First-principles data

| compound | space group | case | functional | remark | result |
|---|---|---|---|---|---|
| rhombohedral AlBiO₃ | - | Cl at the O position | r2SCAN with HSE06 band edges | further charges may be stable | transition level above valence band (+1/0) 4.13 eV; transition level below conduction band (+1/0) 0.01 eV |
| AgYSe₂ | C2/m | +3% biaxial strain in the (100) plane | r2SCAN | - | hole mass (harmonic mean over directions) 0.722 m_e; energy relative to the unstrained cell 11.98 meV/atom; mean in-plane stress, positive in tension 2.395 GPa |